DFT results

CaBi2F8 [I4/mmm]
functional: r2SCAN shifted to the HSE06 gap
direct-transition absorption onset at α = 1 × 10⁴ cm⁻¹: 6.36 eV
calculated E_onset − Eg: 1.22 eV
direct-transition absorption onset at α = 10 × 10⁴ cm⁻¹: 6.78 eV
direct absorption coefficient at 589 nm: 0.00 per μm
theoretical maximum power conversion efficiency of a 0.5 μm thick solar cell from direct absorption: 0.0 %

RbK2Br3 [Immm, #71]
functional: r2SCAN+rVV10 shifted to the HSE06 gap
direct-transition absorption onset at α = 1 × 10⁴ cm⁻¹: 5.62 eV
calculated E_onset − Eg: 0.01 eV
direct-transition absorption onset at α = 10 × 10⁴ cm⁻¹: 6.37 eV
direct absorption coefficient at 589 nm: 0.00 per μm
theoretical maximum power conversion efficiency of a 0.5 μm thick solar cell from direct absorption: 0.0 %

C14H18CdO12S2 [P-1, #2]
functional: r2SCAN+rVV10 shifted to the HSE06 gap
direct-transition absorption onset at α = 1 × 10⁴ cm⁻¹: 3.84 eV
calculated E_onset − Eg: 0.16 eV
direct-transition absorption onset at α = 10 × 10⁴ cm⁻¹: 4.72 eV
direct absorption coefficient at 589 nm: 0.00 per μm
theoretical maximum power conversion efficiency of a 0.5 μm thick solar cell from direct absorption: 0.2 %

K2LiIrCl6 [P-3m1, #164]
functional: r2SCAN+rVV10 shifted to the HSE06 gap
direct-transition absorption onset at α = 1 × 10⁴ cm⁻¹: 3.74 eV
calculated E_onset − Eg: 0.32 eV
direct-transition absorption onset at α = 10 × 10⁴ cm⁻¹: 5.49 eV
direct absorption coefficient at 589 nm: 0.00 per μm
theoretical maximum power conversion efficiency of a 0.5 μm thick solar cell from direct absorption: 0.6 %

Ag2Zr(SeO3)2F2 [Cmce]
functional: r2SCAN shifted to the HSE06 gap
direct-transition absorption onset at α = 1 × 10⁴ cm⁻¹: 4.56 eV
calculated E_onset − Eg: 0.81 eV
direct-transition absorption onset at α = 10 × 10⁴ cm⁻¹: 5.16 eV
direct absorption coefficient at 589 nm: 0.00 per μm
theoretical maximum power conversion efficiency of a 0.5 μm thick solar cell from direct absorption: 0.0 %

Pt2SnO6 [C2/m, #12]
functional: r2SCAN+rVV10 shifted to the HSE06 gap
direct-transition absorption onset at α = 1 × 10⁴ cm⁻¹: 3.76 eV
calculated E_onset − Eg: 0.50 eV
direct-transition absorption onset at α = 10 × 10⁴ cm⁻¹: 4.06 eV
direct absorption coefficient at 589 nm: 0.00 per μm
theoretical maximum power conversion efficiency of a 0.5 μm thick solar cell from direct absorption: 0.7 %

C14H15NOS [Pc, #7]
functional: r2SCAN+rVV10 shifted to the HSE06 gap
direct-transition absorption onset at α = 1 × 10⁴ cm⁻¹: 4.53 eV
calculated E_onset − Eg: 0.04 eV
direct-transition absorption onset at α = 10 × 10⁴ cm⁻¹: 4.64 eV
direct absorption coefficient at 589 nm: 0.00 per μm
theoretical maximum power conversion efficiency of a 0.5 μm thick solar cell from direct absorption: 0.0 %

Tl2SbCl5 [C2, #5]
functional: r2SCAN+rVV10 shifted to the HSE06 gap
direct-transition absorption onset at α = 1 × 10⁴ cm⁻¹: 3.07 eV
calculated E_onset − Eg: 0.05 eV
direct-transition absorption onset at α = 10 × 10⁴ cm⁻¹: 3.14 eV
direct absorption coefficient at 589 nm: 0.00 per μm
theoretical maximum power conversion efficiency of a 0.5 μm thick solar cell from direct absorption: 3.6 %

Ba3CdGe2O8 [P-3m1, #164]
functional: r2SCAN shifted to the HSE06 gap
direct-transition absorption onset at α = 1 × 10⁴ cm⁻¹: 5.07 eV
calculated E_onset − Eg: 0.21 eV
direct-transition absorption onset at α = 10 × 10⁴ cm⁻¹: 5.78 eV
direct absorption coefficient at 589 nm: 0.00 per μm
theoretical maximum power conversion efficiency of a 0.5 μm thick solar cell from direct absorption: 0.0 %

C26H29HgNO3 [P1]
functional: r2SCAN+rVV10 shifted to the HSE06 gap
direct-transition absorption onset at α = 1 × 10⁴ cm⁻¹: 4.03 eV
calculated E_onset − Eg: 0.19 eV
direct-transition absorption onset at α = 10 × 10⁴ cm⁻¹: 4.52 eV
direct absorption coefficient at 589 nm: 0.00 per μm
theoretical maximum power conversion efficiency of a 0.5 μm thick solar cell from direct absorption: 0.0 %

Cs2ZnCoO4 [Fddd]
functional: r2SCAN+U shifted to the HSE06 gap
direct-transition absorption onset at α = 1 × 10⁴ cm⁻¹: 3.06 eV
calculated E_onset − Eg: 0.07 eV
direct-transition absorption onset at α = 10 × 10⁴ cm⁻¹: 3.39 eV
direct absorption coefficient at 589 nm: 0.00 per μm
theoretical maximum power conversion efficiency of a 0.5 μm thick solar cell from direct absorption: 3.6 %

Ba4Te3Br2 [C2/m, #12]
functional: r2SCAN+rVV10 shifted to the HSE06 gap
direct-transition absorption onset at α = 1 × 10⁴ cm⁻¹: 3.08 eV
calculated E_onset − Eg: 0.21 eV
direct-transition absorption onset at α = 10 × 10⁴ cm⁻¹: 3.51 eV
direct absorption coefficient at 589 nm: 0.00 per μm
theoretical maximum power conversion efficiency of a 0.5 μm thick solar cell from direct absorption: 3.4 %

PuTa4O12 [I4/mmm]
functional: r2SCAN shifted to the HSE06 gap
direct-transition absorption onset at α = 1 × 10⁴ cm⁻¹: 3.08 eV
calculated E_onset − Eg: 0.21 eV
direct-transition absorption onset at α = 10 × 10⁴ cm⁻¹: 4.47 eV
direct absorption coefficient at 589 nm: 0.00 per μm
theoretical maximum power conversion efficiency of a 0.5 μm thick solar cell from direct absorption: 3.6 %

In2PaBr4Cl2 [C2/m]
functional: r2SCAN+rVV10 shifted to the HSE06 gap
direct-transition absorption onset at α = 1 × 10⁴ cm⁻¹: 4.13 eV
calculated E_onset − Eg: 1.18 eV
direct-transition absorption onset at α = 10 × 10⁴ cm⁻¹: 5.20 eV
direct absorption coefficient at 589 nm: 0.00 per μm
theoretical maximum power conversion efficiency of a 0.5 μm thick solar cell from direct absorption: 1.1 %

AgGaAl4S8 [P-42m, #111]
functional: r2SCAN shifted to the HSE06 gap
direct-transition absorption onset at α = 1 × 10⁴ cm⁻¹: 3.37 eV
calculated E_onset − Eg: 0.37 eV
direct-transition absorption onset at α = 10 × 10⁴ cm⁻¹: 4.71 eV
direct absorption coefficient at 589 nm: 0.00 per μm
theoretical maximum power conversion efficiency of a 0.5 μm thick solar cell from direct absorption: 1.5 %

C7H14AgF3O3S4Si [P21]
functional: r2SCAN+rVV10 shifted to the HSE06 gap
direct-transition absorption onset at α = 1 × 10⁴ cm⁻¹: 4.71 eV
calculated E_onset − Eg: 0.00 eV
direct-transition absorption onset at α = 10 × 10⁴ cm⁻¹: 5.26 eV
direct absorption coefficient at 589 nm: 0.00 per μm
theoretical maximum power conversion efficiency of a 0.5 μm thick solar cell from direct absorption: 0.0 %

Ra2Cu(PO4)2 [C2/m]
functional: r2SCAN shifted to the HSE06 gap
direct-transition absorption onset at α = 1 × 10⁴ cm⁻¹: 4.18 eV
calculated E_onset − Eg: 0.03 eV
direct-transition absorption onset at α = 10 × 10⁴ cm⁻¹: 4.18 eV
direct absorption coefficient at 589 nm: 0.00 per μm
theoretical maximum power conversion efficiency of a 0.5 μm thick solar cell from direct absorption: 0.0 %

indium tantalate [Pbcn, #60]
functional: r2SCAN shifted to the HSE06 gap
direct-transition absorption onset at α = 1 × 10⁴ cm⁻¹: 5.08 eV
calculated E_onset − Eg: 0.31 eV
direct-transition absorption onset at α = 10 × 10⁴ cm⁻¹: 5.27 eV
direct absorption coefficient at 589 nm: 0.00 per μm
theoretical maximum power conversion efficiency of a 0.5 μm thick solar cell from direct absorption: 0.0 %

KNaLaNbO5 [P4/nmm, #129]
functional: r2SCAN shifted to the HSE06 gap
direct-transition absorption onset at α = 1 × 10⁴ cm⁻¹: 5.65 eV
calculated E_onset − Eg: 0.58 eV
direct-transition absorption onset at α = 10 × 10⁴ cm⁻¹: 5.75 eV
direct absorption coefficient at 589 nm: 0.00 per μm
theoretical maximum power conversion efficiency of a 0.5 μm thick solar cell from direct absorption: 0.0 %

Na5PS4Cl2 [Amm2, #38]
functional: r2SCAN shifted to the HSE06 gap
direct-transition absorption onset at α = 1 × 10⁴ cm⁻¹: 4.47 eV
calculated E_onset − Eg: 0.56 eV
direct-transition absorption onset at α = 10 × 10⁴ cm⁻¹: 5.34 eV
direct absorption coefficient at 589 nm: 0.00 per μm
theoretical maximum power conversion efficiency of a 0.5 μm thick solar cell from direct absorption: 0.0 %

GdYI6 [C2]
functional: r2SCAN+rVV10 shifted to the HSE06 gap
direct-transition absorption onset at α = 1 × 10⁴ cm⁻¹: 3.57 eV
calculated E_onset − Eg: 0.21 eV
direct-transition absorption onset at α = 10 × 10⁴ cm⁻¹: 4.19 eV
direct absorption coefficient at 589 nm: 0.00 per μm
theoretical maximum power conversion efficiency of a 0.5 μm thick solar cell from direct absorption: 1.0 %

C26H26Br2O2P2 [P-1, #2]
functional: r2SCAN+rVV10 shifted to the HSE06 gap
direct-transition absorption onset at α = 1 × 10⁴ cm⁻¹: 4.41 eV
calculated E_onset − Eg: 0.11 eV
direct-transition absorption onset at α = 10 × 10⁴ cm⁻¹: 5.23 eV
direct absorption coefficient at 589 nm: 0.00 per μm
theoretical maximum power conversion efficiency of a 0.5 μm thick solar cell from direct absorption: 0.0 %

strontium indium sulfide [Fddd, #70]
functional: r2SCAN+rVV10 shifted to the HSE06 gap
direct-transition absorption onset at α = 1 × 10⁴ cm⁻¹: 3.32 eV
calculated E_onset − Eg: 0.11 eV
direct-transition absorption onset at α = 10 × 10⁴ cm⁻¹: 3.95 eV
direct absorption coefficient at 589 nm: 0.00 per μm
theoretical maximum power conversion efficiency of a 0.5 μm thick solar cell from direct absorption: 2.2 %

MgMnB2O5 [P-1, #2]
functional: r2SCAN+U shifted to the HSE06 gap
direct-transition absorption onset at α = 1 × 10⁴ cm⁻¹: 6.04 eV
calculated E_onset − Eg: 0.94 eV
direct-transition absorption onset at α = 10 × 10⁴ cm⁻¹: 6.90 eV
direct absorption coefficient at 589 nm: 0.00 per μm
theoretical maximum power conversion efficiency of a 0.5 μm thick solar cell from direct absorption: 0.0 %